First-principles data

DFT (PBEsol) predicts that Ag2HgSnS2Te2 [Fmm2] has a volume of the conventional unit cell of 901.3 Å³, a number of atoms in the cell of 32 and a volume per atom of 28.17 Å³.
r2SCAN meta-GGA predicts that Fe₂Co₂Ga [R3̄m, No. 166] has a volume of the unit cell (hexagonal axes) of 175.5 Å³ and a number of atoms in the cell of 15.
PET-OMat-S (machine-learned potential) predicts that Mo₃N [P6₃22, No. 182] has a cell volume V of 106.1 Å³ and a number of formula units Z of 2.
revTPSS gives LaB₃ [C2/c, No. 15] a unit-cell volume (96 atoms) of 1223 Å³.
SevenNet-l3i5 (machine-learned potential) predicts that GdGaO₃ [R3c, No. 161] has a unit-cell volume (hexagonal axes, Z = 6) of 355.0 Å³.
r²SCAN+rVV10 gives C₁₃H₁₅Cl₂NO₂ [P1̄, No. 2] a unit cell volume of 657.4 Å³, a number of atoms in the cell of 66 and a volume per atom of 9.960 Å³.
rev-vdW-DF2 predicts that VMo₃S₇Te [P3m1, No. 156] has a cell volume (12 atoms) of 220.7 Å³ and a volume per atom of 18.40 Å³.
r²SCAN+U predicts that Cu₄FeCr₃O₈ [R3̄m, No. 166] has a cell volume V (hexagonal axes) of 531.8 Å³, a number of atoms in the cell of 48 and a volume per atom of 11.08 Å³.
MACE-MPA-0 (machine-learned potential) predicts that Mo₃Co [Cmmm, No. 65] has a unit-cell volume of 115.6 Å³ and a number of atoms in the cell of 8.
r2SCAN meta-GGA gives Sc₃Ni₂Au [P4/mmm, No. 123] a unit cell volume of 101.1 Å³ and a number of formula units Z of 1.
DFT-LDA predicts that Cs₂Zn₃ZrF₁₂ [R3̄m, No. 166] has a cell volume (hexagonal axes, 54 atoms) of 842.3 Å³ and a volume per atom of 15.60 Å³.
HSE06+D3 gives ilmenite-type MgSnO₃ a cell volume V (hexagonal axes, Z = 6) of 329.1 Å³.
EAM (force field) gives TaAu [P4/nmm, No. 129] (remark: doubtful: it relaxed to a cell whose proportions differ from the given one's by over 8%) a unit-cell volume of 70.55 Å³ and a number of formula units Z of 2.
r²SCAN+rVV10 predicts that Ta2Ni3Rh [R-3m] has a volume of the conventional unit cell (hexagonal axes) of 237.5 Å³ and a number of atoms in the cell of 18.
r2SCAN meta-GGA gives Y₃Co₃Ga₈ [Immm, No. 71] a cell volume V (Z = 2) of 476.8 Å³ and a volume per atom of 17.03 Å³.
PET-OMAD-S (machine-learned potential) predicts that MgCdS₂ [R3m, No. 160] has a conventional cell volume (hexagonal axes) of 567.4 Å³ and a number of formula units Z of 6.